DFT results

chalcopyrite NaPN2 in I-42d
functional: PBEsol, with HSE06's band energies
momentum relaxation time τm for holes: 6 fs
hole mobility parallel to the c axis of a uniaxial crystal: 6 cm² V⁻¹ s⁻¹
hole mobility μh along the most favorable axis, calculated with full matrix elements: 6 cm² V⁻¹ s⁻¹
thermopower magnitude at a hole density of 10¹⁸ cm⁻³ from the same model: 720 μV/K
density of states effective mass m*d of holes from HSE06 bands: 7.26 m_0
in-plane (basal) mobility of electrons in a uniaxial crystal: 46 cm² V⁻¹ s⁻¹

tetragonal AgAl3As2Se2 in P-4m2
functional: PBEsol, with HSE06's band energies
momentum relaxation time τm for holes: 32 fs
hole mobility parallel to the c axis of a uniaxial crystal: 46 cm² V⁻¹ s⁻¹
hole mobility μh along the most favorable axis, calculated with full matrix elements: 58 cm² V⁻¹ s⁻¹
thermopower magnitude at a hole density of 10¹⁸ cm⁻³ from the same model: 460 μV/K
density of states effective mass m*d of holes from HSE06 bands: 0.85 m_0
in-plane (basal) mobility of electrons in a uniaxial crystal: 940 cm² V⁻¹ s⁻¹